Calculated properties

We ran HSE06 on tetragonal BeAl2Te4 (I-4) and found that its cell volume (Z = 2) is 404.2 Å³.
When trigonal sodium sulfite (P-3) is calculated with optB88-vdW, the volume of the unit cell is 157.4 Å³ and the number of formula units Z is 2.
We ran PBE on rhombohedral ordered Mg0.2Hg0.8O (R3m) and found that its conventional cell volume (hexagonal axes) is 511.7 Å³ and its number of atoms in the cell is 30.
When Tl3In(SO4)4F4 (P-1) is calculated with r2SCAN+rVV10, the unit cell volume (28 atoms) is 380.5 Å³ and the volume per atom is 13.59 Å³.
We ran r²SCAN on LaCmAu2 (Pmn21) and found that its unit cell volume is 210.7 Å³ and its number of atoms in the cell is 8.
When Ba2SrAl2As4 (C2/m) is calculated with LDA, the unit cell volume (18 atoms) is 477.8 Å³.
When orthorhombic Rh5Pt (Amm2) is calculated with r²SCAN, the unit cell volume (12 atoms) is 168.5 Å³.
When Ca2Ag6Ga3 (P-62m) is calculated with r²SCAN, the unit cell volume (Z = 1) is 226.9 Å³.
When monoclinic Na3LiBe2F8 (C2/m) is calculated with r²SCAN, the cell volume V is 302.4 Å³ and the number of formula units Z is 2.
We ran PET-OMat-S (machine-learned potential) on orthorhombic FeGe2SeTe2 (Immm) (remark: not the ground state) and found that its volume of the conventional unit cell (Z = 2) is 287.2 Å³.
We ran rev-vdW-DF2 on trigonal Ge2Sc2Te5 (P-3m1) and found that its unit cell volume is 256.8 Å³, its number of formula units Z is 1 and its volume per atom is 28.53 Å³.
We ran optB88-vdW on monoclinic tin selenohypodiphosphate (P21/c) and found that its unit cell volume is 524.4 Å³ and its number of atoms in the cell is 20.